ScHf3N5 (space group Cm); r2SCAN+rVV10; formation energy with respect to competing phases 13 meV atom⁻¹; cohesive energy per atom 7.40 eV per atom
Gd₂YH₄ (space group P3̄m1, No. 164); DFT (r2SCAN); formation energy with respect to competing phases 29 meV atom⁻¹; D(EF) 0.26 per eV per atom
TlInCl₂ (space group P2₁/m, No. 11); r2SCAN+rVV10; formation energy with respect to competing phases 28 meV atom⁻¹
Tl₂PbTeBr₂ (space group P3m1, No. 156); DFT (r2SCAN); formation energy with respect to competing phases 21 meV atom⁻¹
CuMn₂F₆ (space group C2/m, No. 12); DFT (r2SCAN); formation energy with respect to competing phases 54 meV atom⁻¹
Tl₄TiS₄ (space group P1̄, No. 2); r2SCAN+rVV10; formation energy with respect to competing phases 7 meV atom⁻¹
La2HfN2Te2 (space group I4/mmm); r2SCAN+rVV10; formation energy with respect to competing phases 63 meV atom⁻¹
LiMnCuGe (space group F4̄3m, No. 216); DFT (r2SCAN); formation energy with respect to competing phases 69 meV atom⁻¹
NaNbOBr₄ (space group C2, No. 5); rev-vdW-DF2; formation energy with respect to competing phases 22 meV atom⁻¹
Sn₂SiSe₄ (space group Pc, No. 7); DFT (r2SCAN); formation energy with respect to competing phases 42 meV atom⁻¹
Th₂Al₂C₃ (space group C2/m, No. 12); DFT (r2SCAN); formation energy with respect to competing phases 9 meV atom⁻¹; D(EF) 0.16 per eV per atom
Ba₂PdTe (space group R3̄m, No. 166); r2SCAN+rVV10; formation energy with respect to competing phases 131 meV atom⁻¹